| compound | space group | theory | result |
|---|---|---|---|
| TaHf2C | C2 | r2SCAN meta-GGA | unit cell volume 2669 Å³; number of atoms in the cell 160; volume per atom 16.68 Å³ |
| AlNaPoTe | Ima2 | GGA-PBEsol | unit cell volume (16 atoms) 465.7 Å³ |
| TiTa2Ge3C6 | P3m1 | MACE-MPA-0 (machine-learned potential) | unit cell volume 155.3 Å³; number of atoms in the cell 12 |
| Al6PtSi2 | P-62m | r2SCAN meta-GGA | unit cell volume (9 atoms) 144.6 Å³ |
| Al4Ga3P7 | I-4m2 | HSE06 hybrid DFT | unit cell volume (28 atoms) 573.4 Å³ |
| ZnCdTe2 | R3m | Stillinger-Weber (force field) | unit cell volume (hexagonal axes, 12 atoms) 372.2 Å³; volume per atom 31.01 Å³ |
| CoAl | P213 | HSE06 hybrid DFT | unit cell volume (Z = 4) 93.21 Å³ |
| PbPdLu | P-62m | SevenNet-l3i5 (machine-learned potential) | unit cell volume (Z = 3) 200.8 Å³ |
| Be2Ta4C5 | P-3m1 | r2SCAN meta-GGA | unit cell volume (11 atoms) 109.9 Å³; volume per atom 9.990 Å³ |
| Sc2Ru3Ni | R-3m | DFT-LDA | unit cell volume (hexagonal axes) 266.5 Å³; number of formula units Z 3 |
| Bi2Ca2Ra2O | P63/mmc | r2SCAN+rVV10 | unit cell volume (14 atoms) 497.4 Å³ |
| C14H8N2S2 | P21/c | r2SCAN+rVV10 | unit cell volume (Z = 2) 553.8 Å³; volume per atom 10.65 Å³ |